Computed values

With r2SCAN meta-GGA, we obtain for Fe1 Ni1 Sb2 Ti2 (R3m) (evaluated at temperature T = 300 K) a heat-carrier mean free path (median) of 89 nm, a median heat-carrier speed of 3.1 km s⁻¹ and a median relaxation time τ of the heat carriers of 25 ps.

With r2SCAN meta-GGA, we obtain for Se replacing S in Ag1 Pd2 S3 (P-3m1) (1 of 18 replaced) a lattice parameter a of 7.050 Å, a cell length c of 5.175 Å, an average nearest-neighbor distance at the 4-coordinate dopant site of 2.553 Å and a lattice volume change on a per-atom basis of 0.620 %.

Calculations on ordered In0.6Ga0.4P0.2As0.8 (Cm) with PET-OMAD-S (machine-learned potential) yield a formation enthalpy of -0.24 eV per atom.

With HSE06 hybrid DFT, we obtain for Ta3 Te4 (C2/m) a highest Ta on-site moment magnitude within atom-centered spheres of 0.81 μ_B.

Calculations on double perovskite Ca2FeOsO6 (evaluated at temperature T = 600 K) with r2SCAN+U yield a phonon frequency at 50% of cumulative κ_lat (grain size 100 nm) of 81 cm⁻¹ and a phonon frequency at 90% of cumulative κ_lat (grain size 100 nm) of 233 cm⁻¹.

Calculations on ordered KAl0.5Ga0.5Se2 (P1) with PET-OMAD-S (machine-learned potential) yield a formation enthalpy of -1.01 eV per atom.

With r2SCAN+U, we obtain for cobalt(III) phosphate (Cmcm) a Co-site Vzz of 11.2 ×10²¹ V/m², an EFG asymmetry parameter η at the Co site of 0.19, a Co quadrupolar coupling constant CQ (absolute value) of 113 MHz, a highest nuclear quadrupole resonance frequency of cobalt of 24.2 MHz, a P-site Vzz of 0.40 ×10²¹ V/m² and an EFG asymmetry parameter η at the P site of 0.36.

Calculations on Al1 I3 La2 (P-3m1) (wavelength: 555, thickness: 200) with PBEsol, for the best-conducting or the mean polarisation (remark: above a zero of ε1 at 0.97 eV that is too damped to count) yield an Epl of the lowest plasmon mode (best-conducting or average polarization) of 14.19 eV.